DFT results

* Fe$_{4}$P$_{6}$ON$_{12}$ in No. 217: r²SCAN m$_{e}$* (DOS) 9.1 m0, effective density of states in the conduction band at 300 K 6.9e+20 cm^-3, E(next same-spin CB) − E(lowest CB) 0.04 eV, energy separation to the opposite-spin conduction band minimum 0.04 eV, m$_{h}$* 17 m0, effective hole mass for density of states calculations 9.5 m0